DFT results

With GGA-PBE, we obtain for PbZrTe3 (P63/mmc) a volume of the conventional unit cell (Z = 2) of 325.5 Å³ and a volume per atom of 32.55 Å³.

With MACE-MPA-0 (machine-learned potential), we obtain for NaLiTa₂O₆ (Pmm2, No. 25) a volume of the conventional unit cell of 127.5 Å³ and a number of formula units Z of 1.

With r²SCAN, we obtain for Al₂Ga₂STe₅ (Cm, No. 8) a volume of the conventional unit cell of 611.8 Å³ and a number of formula units Z of 2.

Calculations on InGaSeS₂ (P3̄m1, No. 164) with r²SCAN+rVV10 yield a volume of the conventional unit cell (Z = 2) of 235.3 Å³.

Calculations on Co₂PtPdSi₂ (P4̄m2, No. 115) with HSE yield a volume of the conventional unit cell of 80.37 Å³ and a number of formula units Z of 1.

With r²SCAN, we obtain for Fe5AlS8 (P3m1) a volume of the conventional unit cell of 277.5 Å³ and a number of formula units Z of 1.

Calculations on La2Gd4O9 (C2/m) with r²SCAN yield a volume of the conventional unit cell (Z = 2) of 459.3 Å³.

Calculations on Hf₃Pt₄Ge₄ (Immm, No. 71) with vdW-DF3-opt1 yield a volume of the conventional unit cell of 369.8 Å³ and a number of atoms in the cell of 22.

Calculations on americium(III) chloride (AmCl₃) (P6₃/m, No. 176) with GGA-PBEsol yield a volume of the conventional unit cell (Z = 2) of 191.7 Å³ and a volume per atom of 23.97 Å³.

Calculations on CaZn₂AlSi (I4̄m2, No. 119) with GGA-PBEsol yield a volume of the conventional unit cell (10 atoms) of 178.3 Å³.

With r²SCAN+D4, we obtain for digallium pentatelluride (Ga₂Te₅) (I4/m, No. 87) a volume of the conventional unit cell (Z = 2) of 443.6 Å³ and a volume per atom of 31.69 Å³.

Calculations on AsSCl (P2₁/m, No. 11) with r²SCAN+D4 yield a volume of the conventional unit cell of 140.8 Å³ and a number of formula units Z of 2.

With HSE, we obtain for double perovskite Cs2NaSbCl6 (Fm-3m) a volume of the conventional unit cell (40 atoms) of 1288 Å³.

Calculations on FePb2 (I4/mcm) with HISS (remark: doubtful) yield a volume of the conventional unit cell (Z = 4) of 285.2 Å³.

Calculations on ordered MnCoPdGa₀.₅Al₀.₅ (P4̄m2, No. 115) with HSE yield a volume of the conventional unit cell (8 atoms) of 111.3 Å³.

Calculations on GaB₃As₂PSb (Cm, No. 8) with HSE yield a volume of the conventional unit cell (Z = 2) of 260.3 Å³.

With GFN1-xTB (tight binding), we obtain for SnGe₂ (P6̄m2, No. 187) a volume of the conventional unit cell (12 atoms) of 322.8 Å³.

With GGA-PBEsol, we obtain for CaZnSSe (Pmm2, No. 25) a volume of the conventional unit cell (4 atoms) of 103.8 Å³.

Calculations on ordered W₀.₅Mo₀.₅SSe (P3m1, No. 156) with PBE+D3(BJ) yield a volume of the conventional unit cell of 110.8 Å³, a number of atoms in the cell of 6 and a volume per atom of 18.46 Å³.

With r²SCAN, we obtain for Sc₂MnFeAu₈ (I4/mmm, No. 139) a volume of the conventional unit cell of 418.5 Å³ and a number of formula units Z of 2.

With r²SCAN, we obtain for BaCaSi2N4 (P21) a volume of the conventional unit cell of 226.7 Å³ and a number of formula units Z of 2.

With r²SCAN, we obtain for Ba₃V₂S₈ (R3̄m, No. 166) a volume of the conventional unit cell (hexagonal axes) of 1027 Å³ and a number of formula units Z of 3.

With r²SCAN, we obtain for Au2Ag3In (P-6m2) a volume of the conventional unit cell (Z = 1) of 110.0 Å³ and a volume per atom of 18.33 Å³.

Calculations on BaCuZn2F8 (P-1) with r²SCAN yield a volume of the conventional unit cell (12 atoms) of 174.5 Å³.